DFT results

θ-Al2O3 [C2/m], F on O's site next to F on O's site by HSE06 → metastable (+1/+2) thermodynamic transition level above the valence band edge 5.78 eV, metastable (+1/+2) thermodynamic transition level below the conduction band edge 0.79 eV, metastable (0/+1) thermodynamic transition level above the valence band edge 4.82 eV, metastable (0/+1) thermodynamic transition level below the conduction band edge 1.75 eV
baddeleyite-type HfO$_2$, N interstitial (N$_{i}$) by r2SCAN (remark: N_i can rearrange into a lower defect) → metastable (−2/−1) thermodynamic transition level above the valence band edge 3.51 eV